{"compound": "TiRuIrAl", "space_group": "F-43m", "method": "DFT-PBEsol", "a-axis lattice constant [Å]": 6.037, "ρ [g/cc]": 11.12, "average nearest-neighbor distance [Å]": 2.614}